Formula	Symmetry	Method	Result
KSbO2	C2/c	GGA-PBEsol	volume of the conventional unit cell 294.0 Å³; number of atoms in the cell 16; volume per atom 18.37 Å³
cesium niobium fluoride CsNbF6	R-3m	r²SCAN	volume of the conventional unit cell (hexagonal axes, Z = 3) 459.2 Å³
magnesium copper tin selenide MgCu2SnSe4	P-42m	PET-OMat-S (machine-learned potential)	volume of the conventional unit cell (Z = 1) 197.4 Å³
barium gold phosphide Ba2AuP	I4/mmm	SOGGA11	volume of the conventional unit cell 250.4 Å³; number of formula units Z 2
intermetallic TaRhPtZn	I-4m2	optB86b-vdW	volume of the conventional unit cell (Z = 2) 119.4 Å³
intermetallic Pd4ZnIn3	P4/mmm	r²SCAN	volume of the conventional unit cell 133.0 Å³; number of formula units Z 1
HfGe2N4	P4122	HSE	volume of the conventional unit cell (Z = 4) 308.0 Å³
terbium thallium carbide Tb3TlC	Pm-3m	r²SCAN	volume of the conventional unit cell (5 atoms) 119.7 Å³
hafnium titanium palladium oxide HfTiPd4O12	C2/m	SG4	volume of the conventional unit cell (36 atoms) 383.1 Å³
Na2ZnGeTe4	I-4	r²SCAN	volume of the conventional unit cell (Z = 2) 538.2 Å³
thallium vanadium oxide TlVO3	R-3	GGA-PBEsol	volume of the conventional unit cell (hexagonal axes, Z = 6) 723.0 Å³
yttrium tin nitride YSn3N4	P63/mmc	optB88-vdW	volume of the conventional unit cell (16 atoms) 243.8 Å³; volume per atom 15.24 Å³
IrRhAl2	Fm-3m	DFT-LDA	volume of the conventional unit cell 208.9 Å³; number of atoms in the cell 16; volume per atom 13.05 Å³
RbInTe2	I4/mcm	HSE	volume of the conventional unit cell 604.2 Å³; number of atoms in the cell 16
lead lutetium silver fluoride PbLuAgF6	Imm2	PBE0	volume of the conventional unit cell 274.9 Å³; number of formula units Z 2
Sr4GeS5	P21/m	r²SCAN	volume of the conventional unit cell 560.4 Å³; number of formula units Z 2
intermetallic Ba2CaPd4Sn3	P-4m2	r²SCAN	volume of the conventional unit cell (Z = 1) 252.1 Å³
Sc6Ti20WC26	Fm-3m	r²SCAN	volume of the conventional unit cell (Z = 4) 2290 Å³; volume per atom 10.80 Å³
cesium tin sulfide Cs4SnS4	P-43m	GGA-PBEsol	volume of the conventional unit cell (9 atoms) 332.1 Å³
intermetallic Sc4MgZnAl2	R-3m	r²SCAN	volume of the conventional unit cell (hexagonal axes) 476.6 Å³; number of atoms in the cell 24
intermetallic La3Ag2In	P-3m1	r²SCAN	volume of the conventional unit cell 348.2 Å³; number of atoms in the cell 12; volume per atom 29.02 Å³
actinium platinum phosphide AcPtP	P63/mmc	r²SCAN	volume of the conventional unit cell (6 atoms) 136.8 Å³
intermetallic FeMo4CoAl6	Amm2	GGA-PBEsol	volume of the conventional unit cell (24 atoms) 338.3 Å³; volume per atom 14.10 Å³
RbSrI2Cl	P4/mmm	r²SCAN+rVV10	volume of the conventional unit cell 227.1 Å³; number of atoms in the cell 5